Task: estimate the DFT (r2SCAN) result for SnTeO4 (space group Pnc2).
Answer: unit-cell volume 159.7 Å³, number of formula units Z 2 and volume per atom 13.31 Å³

Q: What does PET-MAD-S 1.6 (machine-learned potential) give for potassium cadmium tin telluride (K2Cd2SnTe4) (space group C2/m)?
A: The unit cell volume (Z = 2) is 632.5 Å³.

Task: estimate the r2SCANh result for ScCd8Ga7P8S8 (space group P1).
Answer: volume of the unit cell (32 atoms) 729.3 Å³ and volume per atom 22.79 Å³

Task: estimate the hybrid DFT (HSE06) result for Na2LiSb (space group P63/mmc).
Answer: volume of the conventional unit cell (8 atoms) 205.8 Å³

Task: estimate the r2SCAN+rVV10 result for cesium palladium iodide (Cs2PdI4) (space group P4/mmm).
Answer: conventional cell volume (7 atoms) 342.8 Å³

Q: What does DFT (PBEsol) give for the Ag-Mn-Sn compound Ag2MnSn (space group Fm-3m)?
A: The cell volume V is 281.3 Å³, the number of formula units Z is 4 and the volume per atom is 17.58 Å³.

Task: estimate the r2SCAN+D3 result for B2 ZrRu (space group Pm-3m).
Answer: volume of the unit cell 34.14 Å³ and number of formula units Z 1

Task: estimate the DFT (PBEsol) result for GdOF (space group P4/nmm).
Answer: cell volume 72.06 Å³ and number of atoms in the cell 6

Task: estimate the DFT (r2SCAN) result for the La-Rh compound La3Rh2 (space group R-3).
Answer: volume of the conventional unit cell (hexagonal axes) 1191 Å³ and number of atoms in the cell 45

Q: What does hybrid DFT (HSE06) give for ordered In2S1.5Se1.5 (space group C2)?
A: The cell volume V (20 atoms) is 477.7 Å³ and the volume per atom is 23.89 Å³.

Q: What does DFT (PBE) give for titanium vanadium niobium oxide (TiV2NbO8) (space group C2/m)?
A: The cell volume V is 258.8 Å³, the number of formula units Z is 2 and the volume per atom is 10.78 Å³.

Task: estimate the DFT (r2SCAN) result for Cu2SCl (space group P-4m2).
Answer: unit cell volume (Z = 1) 74.08 Å³

Task: estimate the hybrid DFT (HSE06) result for strontium manganese oxide (Sr2Mn2O5) (space group Pbam).
Answer: conventional cell volume 225.5 Å³ and number of formula units Z 2

Q: What does DFT (PBEsol) give for rock-salt SrS?
A: The unit cell volume is 212.6 Å³ and the number of formula units Z is 4.

Q: What does DFT (PBE) give for CaIn2C2 (space group P2/m)?
A: The unit cell volume is 92.46 Å³ and the number of atoms in the cell is 5.

Q: What does DFT (r2SCAN) give for ScGeBO5 (space group P-1)?
A: The cell volume (16 atoms) is 146.1 Å³ and the volume per atom is 9.130 Å³.